Computed values

With r2SCAN with HSE06 band edges, we obtain for Sr(i) in SrBe3O4 (P-62c) (in the growth environment that most promotes this defect) a defect formation energy at mid-gap of 0.46 eV.
With r2SCAN with HSE06 band edges, we obtain for Co on Cu's site in Cu2CdGeSe4 (Pmn21) (in the growth that favours it most) a defect formation energy at mid-gap of 0.54 eV.
Calculations on Ge(i) in gamma-Ca2GeO4 (in the growth environment that most promotes this defect) with r2SCAN with HSE06 band edges (remark: further charges may be stable) yield a defect formation energy at mid-gap of 2.58 eV.
Calculations on V(Te) in Sc2TeO6 (P42/mnm) (in the growth environment that most promotes this defect) with r2SCAN with HSE06 band edges yield a defect formation energy at mid-gap of 9.78 eV.
Calculations on V(As) in Cs3AsS4 (Pnma) (in the growth environment that most promotes this defect) with r2SCAN+rVV10 with HSE06 band edges yield a defect formation energy at mid-gap of 0.65 eV.
Calculations on V(Te) in CsNaTe (P4/nmm) (in the growth environment that most promotes this defect) with r2SCAN+rVV10 with HSE06 band edges (remark: further charges may be stable) yield a defect formation energy at mid-gap of -0.06 eV.
With r2SCAN with HSE06 band edges, we obtain for N(O) in tetragonal BaTiO3 (growth environment most conducive to this defect, lattice site 2c (0.5, 0, 0.52)) (remark: By its imaginary polar vibration the perfect crystal would distort at 0 K, and these numbers are for the undistorted form) a defect formation energy at mid-gap of 1.86 eV.
With r2SCAN with HSE06 band edges, we obtain for V(Sb) in Li3HoSb2 (P-3m1) (in the growth environment that most promotes this defect) (remark: further charges may be stable) a defect formation energy at mid-gap of 0.83 eV.
With r2SCAN with HSE06 band edges, we obtain for S(N) in α-P3N5 (C2/c) (4a site at x = 0, y = 0, z = 0, in equilibrium with the competing phases the host would decompose into) a defect formation energy at mid-gap of 2.31 eV.
With r2SCAN with HSE06 band edges, we obtain for Tm on Sn's site in TiSnO4 (Cm) (site 2a at 0.68 0 0.15, in the growth that favours it most) a defect formation energy at mid-gap of 0.77 eV.
With r2SCAN with HSE06 band edges, we obtain for interstitial Mg in MgZn2O3 (Imm2) (in the growth that favours it most) (remark: further charges may be stable) a defect formation energy at mid-gap of 1.75 eV.
With r2SCAN with HSE06 band edges, we obtain for N(S) in ScInS2 (R-3m) (in the growth environment that most promotes this defect) a defect formation energy at mid-gap of 0.58 eV.
With r2SCAN with HSE06 band edges, we obtain for Al(Mg) in CuMg2AlSe4 (I-42m) (in the growth environment that most promotes this defect) (remark: further charges may be stable) a defect formation energy at mid-gap of 0.38 eV.
Calculations on S(N) in pyrite-type SiN2 (chemical potentials set by the host's decomposition products) with r2SCAN with HSE06 band edges yield a defect formation energy at mid-gap of 5.29 eV.
Calculations on F(S) in Mg3HgS4 (P-43m) (in the growth environment that most promotes this defect) with r2SCAN with HSE06 band edges yield a defect formation energy at mid-gap of 1.24 eV.
Calculations on Zr(Y) in Y3Au3Sb4 (I-43d) (in the growth environment that most promotes this defect) with r2SCAN with HSE06 band edges (remark: further charges may be stable) yield a defect formation energy at mid-gap of 0.60 eV.
Calculations on O vacancy in HfTiO4 (I-4m2) (site 4e at 0 0 0.21, in the growth that favours it most) with r2SCAN with HSE06 band edges (remark: further charges may be stable; By its imaginary polar vibration the perfect crystal would distort at 0 K, and these numbers are for the undistorted form) yield a defect formation energy at mid-gap of -1.89 eV.
Calculations on Al(Si) in chalcopyrite ZnSiAs2 (in the growth environment that most promotes this defect) with r2SCAN with HSE06 band edges yield a defect formation energy at mid-gap of -0.24 eV.
Calculations on Rh(Si) in alpha-Si3N4 (growth environment most conducive to this defect, lattice site 6c (0.08, 0.51, 0)) with r2SCAN with HSE06 band edges yield a defect formation energy at mid-gap of 5.51 eV.
With r2SCAN with HSE06 band edges, we obtain for F on O's site in BaAl4O7 (Pmn21) (site 4b at 0.13 0.73 0.83, in the growth that favours it most) a defect formation energy at mid-gap of -0.61 eV.
With r2SCAN+rVV10 with HSE06 band edges, we obtain for Cl on Se's site in RbBSe3 (P21/c) (site 4e at 0.04 0.69 0.86, in the growth that favours it most) a defect formation energy at mid-gap of 1.40 eV.
Calculations on H(i) in AgInGeTe4 (I-4) (in the growth environment that most promotes this defect) with r2SCAN+rVV10 with HSE06 band edges yield a defect formation energy at mid-gap of 1.66 eV.
Calculations on N(O) in ScTaO4 (Pnc2) (growth environment most conducive to this defect, lattice site 4c (0.34, 0.74, 0.56)) with r2SCAN with HSE06 band edges (remark: further charges may be stable) yield a defect formation energy at mid-gap of 1.64 eV.
Calculations on V(S) in Ta2Ni3S8 (Pbam) (Wyck. 4h, x/a = 0.08, y/b = 0.36, z/c = 0.5, allowed chemical potentials that minimize the defect's E_f) with r2SCAN with HSE06 band edges (remark: further charges may be stable) yield a defect formation energy at mid-gap of 1.31 eV.